First-principles data

Ni₅B₂ (space group Cmmm, orthorhombic) / rVV10 / cell volume (14 atoms) 132.7 Å³
BiTeI (space group P3m1) / HSE06+D3 / cell volume (Z = 1) 106.7 Å³ / volume per atom 35.57 Å³